CuNb3O8 (No. 14), N_O, atomic position 4e: 0.35, 0.6, 0.54 by HSE => transition level above valence band (0/-1) 0.05 eV, transition level below conduction band (0/-1) 1.73 eV
2H-MoS2 (P63/mmc), Cl on S's site next to Nb on Mo's site by HSE => transition level above valence band (0/-1) 1.37 eV, transition level below conduction band (0/-1) 0.07 eV
Ag2Ta4O11 (R-3c), N on O's site, site 36f at 0.03 0.28 0.53 by HSE => transition level above valence band (+1/0) 1.23 eV, transition level below conduction band (+1/0) 2.90 eV
SrSi7P10 (P1), La on Sr's site by r2SCAN with HSE06 band edges => transition level above valence band (+1/0) 1.33 eV, transition level below conduction band (+1/0) 0.03 eV
HfZrO4 (hafnium zirconate) (No. 7), Mg_Hf, ordered mixed crystal by HSE (remark: the host may rearrange around Mg_Hf(0)) => transition level above valence band (0/-1) 1.01 eV, transition level below conduction band (0/-1) 4.57 eV
AuAlTe2 (No. 84), Al_Te by r2SCAN+rVV10 with HSE06 band edges (remark: further charges may be stable; From another starting structure this defect rearranged the whole cell, so a lower form exists, its energies are upper limits, and its levels may be wrong) => transition level above valence band (+1/-1) 1.15 eV, transition level below conduction band (+1/-1) 1.27 eV, transition level above valence band (-1/-2) 2.13 eV, transition level below conduction band (-1/-2) 0.29 eV, transition level above valence band (-2/-3) 2.18 eV
Zn3P2S8 (No. 118), V_S, 8i site at (0.03, 0.24, 0.37) by r2SCAN with HSE06 band edges (remark: further charges may be stable) => transition level above valence band (+2/+1) 0.38 eV, transition level below conduction band (+2/+1) 3.08 eV, transition level above valence band (+1/0) 0.69 eV, transition level below conduction band (+1/0) 2.76 eV
Th2S5 (No. 60), Br_S, 4c position, (x, y, z) = (0, 0.75, 0.25) by HSE => transition level above valence band (+1/-1) 2.29 eV, transition level below conduction band (+1/-1) 0.45 eV
tetragonal palladium monosulfide, S_i by r2SCAN with HSE06 band edges => transition level above valence band (+2/+1) 0.79 eV, transition level below conduction band (+2/+1) 0.06 eV, transition level above valence band (+1/0) 0.83 eV, transition level below conduction band (+1/0) 0.02 eV
LiAuF4 (lithium tetrafluoroaurate) (No. 15), O_F, crystallographic site 8f, atomic coordinates (0.11, 0.1, 0.68) by r2SCAN with HSE06 band edges => transition level above valence band (0/-1) 3.57 eV, transition level below conduction band (0/-1) 0.77 eV
monoclinic Ba2BiTaO6, F_O, 8j site at (0.03, 0.27, 0.31) by r2SCAN with HSE06 band edges (remark: The perfect crystal gains by a distortion that a defect or a carrier set off in another calculation, so it is probably unstable at 0 K, and these numbers are for the undistorted form) => transition level above valence band (+1/0) 2.83 eV
Mg2Si2As3P (No. 5), Si_Mg by HSE => transition level above valence band (+2/+1) 1.16 eV, transition level below conduction band (+2/+1) 0.68 eV, transition level above valence band (+1/0) 1.37 eV, transition level below conduction band (+1/0) 0.47 eV
Zr2SeS3 (No. 12), N_S, 4i site at (0.37, 0, 0.05) by r2SCAN+rVV10 with HSE06 band edges => transition level above valence band (0/-1) 0.01 eV, transition level below conduction band (0/-1) 1.33 eV
Ag2HgGeS4 (I-42m), interstitial H by r2SCAN with HSE06 band edges => transition level above valence band (+1/0) 1.22 eV, transition level below conduction band (+1/0) 0.01 eV
Lu2WO6 (No. 19), V_W by r2SCAN with HSE06 band edges => transition level above valence band (+1/-1) 1.85 eV, transition level below conduction band (+1/-1) 3.12 eV, transition level above valence band (-3/-4) 2.78 eV, transition level below conduction band (-3/-4) 2.18 eV, transition level above valence band (-4/-6) 3.31 eV, transition level below conduction band (-4/-6) 1.66 eV
orthorhombic SiP (Cmc21), Si vacancy, site 4a at 0 0.2 0.44 by HSE (remark: further charges may be stable) => transition level above valence band (0/-1) 1.32 eV, transition level below conduction band (0/-1) 0.56 eV, transition level above valence band (-1/-2) 1.38 eV, transition level below conduction band (-1/-2) 0.50 eV